Crystal, Symmetry, Theory, Volume of the conventional unit cell (Z = 4) [Å³]
anatase TiO2, I41/amd, MACE-MPA-0 (machine-learned potential), 141.7